Calculated properties

Q: What does r²SCAN+U give for TiV3O8 (Cc)?
A: The formation energy is -2.65 eV atom⁻¹.